1. CeCrS3 [Pnma, orthorhombic]: DFT (r2SCAN) total spin moment 0.5 μB per formula unit